Simulation summary

SrCoAs2 (P4/nmm) was studied in DFT-r2SCAN, where its energy above hull equals 71 meV/atom, its cohesive energy equals 3.75 eV/atom, its states at Fermi level equals 0.48 per eV per atom, its unenhanced Sommerfeld coefficient equals 4.52 mJ/(mol K²) and its density equals 5.86 g/cm³.
Ag6SnBi intermetallic (P-6m2) was studied in DFT-r2SCAN, where its energy above hull equals 57 meV/atom, its cohesive energy equals 2.79 eV/atom, its states at Fermi level equals 0.31 per eV per atom, its unenhanced Sommerfeld coefficient equals 5.84 mJ/(mol K²), its density equals 10.26 g/cm³ and its formation energy with spin-orbit coupling equals 0.069 eV/atom.
Within DFT-r2SCAN, CaEuV2O8 (I-4m2) is found to have an energy above hull of 115 meV/atom, a cohesive energy of 5.79 eV/atom, a states at Fermi level of 0.56 per eV per atom, an unenhanced Sommerfeld coefficient of 15.8 mJ/(mol K²) and a density of 4.20 g/cm³.
PdCu3Au4 intermetallic (P4/mmm) was studied in DFT-r2SCAN, where its energy above hull equals 10 meV/atom, its cohesive energy equals 3.76 eV/atom, its states at Fermi level equals 0.30 per eV per atom, its unenhanced Sommerfeld coefficient equals 5.60 mJ/(mol K²), its density equals 15.08 g/cm³ and its formation energy with spin-orbit coupling equals -0.091 eV/atom.
Sc5CoBi2 intermetallic (Pbam) was studied in DFT-r2SCAN, where its energy above hull equals 30 meV/atom, its cohesive energy equals 4.22 eV/atom, its states at Fermi level equals 0.43 per eV per atom, its unenhanced Sommerfeld coefficient equals 8.08 mJ/(mol K²), its density equals 6.35 g/cm³ and its formation energy with spin-orbit coupling equals -0.518 eV/atom.
Within DFT-r2SCAN, LiPaZrS4 (lithium protactinium zirconium sulfide) (Imma) is found to have an energy above hull of 49 meV/atom, a cohesive energy of 5.42 eV/atom, a states at Fermi level of 0.46 per eV per atom, an unenhanced Sommerfeld coefficient of 7.56 mJ/(mol K²), a density of 4.67 g/cm³ and a formation energy with spin-orbit coupling of -1.789 eV/atom.
Within DFT-r2SCAN, MgPdPtCu (Pmmm) is found to have an energy above hull of 13 meV/atom, a cohesive energy of 4.37 eV/atom, a states at Fermi level of 0.36 per eV per atom, an unenhanced Sommerfeld coefficient of 3.40 mJ/(mol K²), a density of 11.31 g/cm³ and a formation energy with spin-orbit coupling of -0.504 eV/atom.
Mg2Rh12P7 (magnesium rhodium phosphide) (P-6) was studied in DFT-r2SCAN, where its energy above hull equals 32 meV/atom, its cohesive energy equals 5.21 eV/atom, its states at Fermi level equals 0.39 per eV per atom, its unenhanced Sommerfeld coefficient equals 19.5 mJ/(mol K²) and its density equals 8.50 g/cm³.